compound	symmetry	system	functional	result
B19 VPt	Pmma	ε = +3.6% along [100], all other strain components zero	r²SCAN	average nearest-neighbor distance ⟨dNN⟩ 2.683 Å; shortest Pt nearest-neighbour distance 2.683 Å; first-shell Pt bond distance (max.) 2.853 Å
A15 Mo₃Sn	Pm3̄n	(001)-plane biaxial strain: -3%, cell clamped out of plane	r²SCAN	average nearest-neighbor distance ⟨dNN⟩ 2.557 Å; shortest Mo nearest-neighbour distance 2.457 Å; first-shell Mo bond distance (max.) 3.094 Å
LaInCdTeSe₂	Pm	cell parameters taken from LaInZnTeSe₂	r²SCAN	average nearest-neighbor distance ⟨dNN⟩ 2.863 Å; average distance from the Cd site to its 4 nearest neighbors 2.766 Å
CaMoO4	I41/amd	(110) surface, 5.2 Å film	HSE06	average nearest-neighbor distance ⟨dNN⟩ 1.842 Å; film thickness (nucleus to nucleus) 4.642 Å; shortest interatomic distance 1.740 Å
Mo₃RhPt₂	P4/mmm	cell parameters taken from Ta₃RhPt₂	GGA-PBEsol	average nearest-neighbor distance ⟨dNN⟩ 2.783 Å; average distance from the Mo site to its 12 nearest neighbors 2.812 Å
WSi₂	P6₄22	cell parameters taken from MnSi₂	r²SCAN	average nearest-neighbor distance ⟨dNN⟩ 2.456 Å; average distance from the W site to its 10 nearest neighbors 2.486 Å
Pb₂Ge₃	R3m	cell parameters taken from Sn₂Ge₃	r²SCAN	average nearest-neighbor distance ⟨dNN⟩ 2.548 Å; average distance from the Pb site to its 4 nearest neighbors 2.674 Å
Ti5Pb3	P63/mcm	on the lattice of Ti5Sn3	r²SCAN	average nearest-neighbor distance ⟨dNN⟩ 2.738 Å; average distance from the Pb site to its 11 nearest neighbors 2.928 Å
Ti₃MoC₃N	R3m	(101̄0)-plane biaxial strain: -2.25%, cell clamped out of plane	r²SCAN	average nearest-neighbor distance ⟨dNN⟩ 2.104 Å; shortest C nearest-neighbour distance 2.085 Å; first-shell C bond distance (max.) 2.153 Å
BaGeO	R-3m	on the lattice of BaGeF	r²SCAN	average nearest-neighbor distance ⟨dNN⟩ 2.517 Å; average distance from the O site to its 7 nearest neighbors 2.835 Å
Ta₂In	I4/mmm	cell parameters taken from V₂In	r²SCAN	average nearest-neighbor distance ⟨dNN⟩ 2.693 Å; average distance from the Ta site to its 4 nearest neighbors 2.641 Å
CoSCl	C2/m	on the lattice of VSCl	rev-vdW-DF2	average nearest-neighbor distance ⟨dNN⟩ 2.224 Å; average distance from the Co site to its 8 nearest neighbors 2.499 Å
LaNiGe₂	Pnma	(001) facet, film 5.2 angstroms in thickness	r²SCAN	average nearest-neighbor distance ⟨dNN⟩ 2.516 Å; film thickness (nucleus to nucleus) 3.508 Å; shortest interatomic distance 2.310 Å
Ba₂AgCuSb₂	P6̄m2	cell parameters taken from Ba₂AgCuAs₂	r²SCAN	average nearest-neighbor distance ⟨dNN⟩ 2.878 Å; average distance from the Sb site to its 3 nearest neighbors 2.599 Å
Hg	P6₃/mmc	(101̄1) facet, film 10.0 angstroms in thickness	GGA-PBEsol	average nearest-neighbor distance ⟨dNN⟩ 3.078 Å; film thickness (nucleus to nucleus) 9.230 Å; shortest interatomic distance 2.949 Å
Nb₃WSi₂C₆	P3m1	+3% shear, axes [112̄0] and [0001]	r²SCAN	average nearest-neighbor distance ⟨dNN⟩ 1.984 Å; shortest C nearest-neighbour distance 1.891 Å; first-shell C bond distance (max.) 2.117 Å
Ag2PtF6	R-3	+0.75% shear strain between [1-100] and [0001]	r²SCAN	average nearest-neighbor distance ⟨dNN⟩ 2.056 Å; shortest Ag nearest-neighbour distance 2.436 Å; first-shell Ag bond distance (max.) 2.635 Å
trigonal AgC₂N₃	-	ε = +3% along [11̄00], all other strain components zero	r²SCAN	average nearest-neighbor distance ⟨dNN⟩ 1.334 Å; shortest N nearest-neighbour distance 1.167 Å; first-shell N bond distance (max.) 1.283 Å
MoP₂	C2/m	ε = +2.4% along [001], all other strain components zero	r²SCAN	average nearest-neighbor distance ⟨dNN⟩ 2.403 Å; shortest Mo nearest-neighbour distance 2.490 Å; first-shell Mo bond distance (max.) 3.170 Å
Hf₂Ti₂C	P3̄m1	cell parameters taken from Hf₂Ti₂O	r²SCAN	average nearest-neighbor distance ⟨dNN⟩ 2.463 Å; average distance from the C site to its 6 nearest neighbors 2.228 Å
Ti₃PtS₈	P3̄m1	cell parameters taken from Hf₃PtS₈	HSE06+D3	average nearest-neighbor distance ⟨dNN⟩ 2.440 Å; average distance from the Ti site to its 6 nearest neighbors 2.458 Å
Hg4GeSTe4	I4mm	on the lattice of Pb4GeSTe4	GGA-PBEsol	average nearest-neighbor distance ⟨dNN⟩ 2.734 Å; average distance from the Hg site to its 6 nearest neighbors 3.125 Å
Co	P4₁32	(110)-plane biaxial strain: -4.5%, cell clamped out of plane	GGA-PBEsol	average nearest-neighbor distance ⟨dNN⟩ 2.249 Å; shortest Co nearest-neighbour distance 2.168 Å; first-shell Co bond distance (max.) 2.548 Å
CrTi₃C₂N₂	P6̄m2	cell parameters taken from CrMo₃C₂N₂	r²SCAN	average nearest-neighbor distance ⟨dNN⟩ 2.108 Å; average distance from the Ti site to its 6 nearest neighbors 2.181 Å
Ca₄Sb₂N	-	(100) thin film, thickness ≈ 10 Å, indices referred to the ordered cell, Zn substituted for the outermost Ca	GGA-PBEsol	average nearest-neighbor distance ⟨dNN⟩ 2.513 Å; vertical height h between the lowest and highest atoms 7.544 Å; distance from a substituent to the closest unsubstituted atom of the slab 2.030 Å
MgAg₂Cu	I4/mmm	(110)-plane biaxial strain: +2.4%, cell clamped out of plane	r²SCAN	average nearest-neighbor distance ⟨dNN⟩ 2.857 Å; shortest Mg nearest-neighbour distance 2.857 Å; first-shell Mg bond distance (max.) 2.939 Å
Pd₂B	C2/m	cell parameters taken from Ni₂B	r²SCAN	average nearest-neighbor distance ⟨dNN⟩ 1.955 Å; average first-shell bond length around the Pd site 2.368 Å
ScAuIn	P6̄2m	(101̄0) facet, film 11.0 angstroms in thickness	r²SCAN	average nearest-neighbor distance ⟨dNN⟩ 2.831 Å; film thickness (nucleus to nucleus) 10.04 Å; shortest interatomic distance 2.751 Å
Rh₅Pt₂	I4/mmm	(101) facet, film 8.0 angstroms in thickness	r²SCAN	average nearest-neighbor distance ⟨dNN⟩ 2.604 Å; film thickness (nucleus to nucleus) 7.260 Å; shortest interatomic distance 2.540 Å
Lu2CuN3	Immm	on the lattice of La2CuN3	GGA-PBEsol	average nearest-neighbor distance ⟨dNN⟩ 2.102 Å; average distance from the Lu site to its 7 nearest neighbors 2.595 Å
URhIn	P6̄2m	(101̄0) facet, film 6.2 angstroms in thickness	GGA-PBEsol	average nearest-neighbor distance ⟨dNN⟩ 2.645 Å; film thickness (nucleus to nucleus) 4.788 Å; shortest interatomic distance 2.476 Å
Ca₂Cu₄SiGe	P3̄m1	(101̄0) facet, film 10.6 angstroms in thickness	r²SCAN	average nearest-neighbor distance ⟨dNN⟩ 2.510 Å; film thickness (nucleus to nucleus) 9.258 Å; shortest interatomic distance 2.336 Å